{"formula": "HgPd₂", "sg": "P3̄m1, #164", "xc": "r2SCAN, intrinsic part, bands filled at 300 K", "SHC for spin along the spin-current direction (r2SCAN) [ħ/e S/cm]": 46, "spin Hall conductivity (r2SCAN) [ħ/e S/cm]": 400}